{"formula": "Sr2ZnO2Cl2", "sg": "I4/mmm", "xc": "BLYP", "unit cell volume (14 atoms) [Å³]": 277.3}